DFT results

At the r2SCAN+rVV10 level, monoclinic SnBa<sub>4</sub>I<sub>4</sub> [C2/m, monoclinic] shows a unit cell volume (18 atoms) of 876.8 Å³ and a volume per atom of 48.71 Å³.
At the r²SCAN level, orthorhombic Sn<sub>2</sub>AlAu<sub>4</sub>Ag [Pmm2, orthorhombic] shows a unit-cell volume of 156.7 Å³ and a number of formula units Z of 1.
At the r²SCAN level, orthorhombic Cu<sub>3</sub>Y<sub>2</sub>Si [Pmm2, orthorhombic] shows a cell volume V (6 atoms) of 110.2 Å³ and a volume per atom of 18.37 Å³.
At the r²SCAN level, monoclinic Bi<sub>4</sub>CaSrBa<sub>2</sub>Ag<sub>4</sub> [C2/m, monoclinic] shows a conventional cell volume (24 atoms) of 741.9 Å³.